DFT results

Crystal	Symmetry	Method	Result	measured
BaRu3Sn6	Cmcm	DFT-r2SCAN	energy above hull 0.0 meV/atom; cohesive energy 4.36 eV/atom; states at Fermi level 0.41 per eV per atom; unenhanced Sommerfeld coefficient 9.7 mJ/(mol K²); density 8.00 g/cm³; formation energy with spin-orbit coupling -0.312 eV/atom	-
ScMgAu2Si2	P-6m2	DFT-r2SCAN	energy above hull 0.0 meV/atom; cohesive energy 4.27 eV/atom; states at Fermi level 0.30 per eV per atom; unenhanced Sommerfeld coefficient 4.26 mJ/(mol K²); density 8.22 g/cm³; formation energy with spin-orbit coupling -0.643 eV/atom	-
LaRhC2	Amm2	DFT-r2SCAN	energy above hull 22 meV/atom; cohesive energy 6.58 eV/atom; states at Fermi level 0.15 per eV per atom; unenhanced Sommerfeld coefficient 1.40 mJ/(mol K²); density 7.33 g/cm³	-
NiPd3As2	Ibam	DFT-r2SCAN	energy above hull 61 meV/atom; cohesive energy 4.09 eV/atom; states at Fermi level 0.65 per eV per atom; unenhanced Sommerfeld coefficient 9.18 mJ/(mol K²); density 9.54 g/cm³	-
Pr5Fe2O12	C2/m	r²SCAN+U	energy above hull 77 meV/atom; states at Fermi level 0.13 per eV per atom; unenhanced Sommerfeld coefficient 5.5 mJ/(mol K²); density 6.07 g/cm³; net moment without 4f moments 7 μB per formula unit	-
Ta2Fe3Pt	P63/mmc	DFT-r2SCAN	energy above hull 57 meV/atom; cohesive energy 6.15 eV/atom; states at Fermi level 0.97 per eV per atom; unenhanced Sommerfeld coefficient 13.68 mJ/(mol K²); density 14.05 g/cm³; formation energy with spin-orbit coupling -0.226 eV/atom	-
TiCoSi	P21/m	DFT-r2SCAN	energy above hull 18 meV/atom; cohesive energy 5.44 eV/atom; states at Fermi level 0.40 per eV per atom; unenhanced Sommerfeld coefficient 2.79 mJ/(mol K²); density 5.80 g/cm³	-
Ti6O	P-31m	DFT-r2SCAN	energy above hull 12 meV/atom; cohesive energy 5.30 eV/atom; states at Fermi level 0.62 per eV per atom; unenhanced Sommerfeld coefficient 10.29 mJ/(mol K²); density 4.72 g/cm³	-
Cu8Au4In	Pmm2	DFT-r2SCAN	energy above hull 93 meV/atom; cohesive energy 3.62 eV/atom; states at Fermi level 0.32 per eV per atom; unenhanced Sommerfeld coefficient 9.6 mJ/(mol K²); density 12.23 g/cm³; formation energy with spin-orbit coupling 0.002 eV/atom	-
NiPd4AlP	P4/mmm	DFT-r2SCAN	energy above hull 67 meV/atom; cohesive energy 4.59 eV/atom; states at Fermi level 0.14 per eV per atom; unenhanced Sommerfeld coefficient 2.31 mJ/(mol K²); density 9.17 g/cm³	-
Pd3Au2In2	C2/m	DFT-r2SCAN	energy above hull 74 meV/atom; cohesive energy 3.80 eV/atom; states at Fermi level 0.36 per eV per atom; unenhanced Sommerfeld coefficient 6.02 mJ/(mol K²); density 13.01 g/cm³; formation energy with spin-orbit coupling -0.378 eV/atom	-
UAl4	Imma	DFT-r2SCAN	energy above hull 0.0 meV/atom; cohesive energy 4.20 eV/atom; states at Fermi level 0.33 per eV per atom; unenhanced Sommerfeld coefficient 3.95 mJ/(mol K²); density 6.04 g/cm³; formation energy with spin-orbit coupling -0.233 eV/atom	density 6 g/cm³ (293 K), formation enthalpy -29.8 kcal/mol (298 K, adiabatic calorimetry)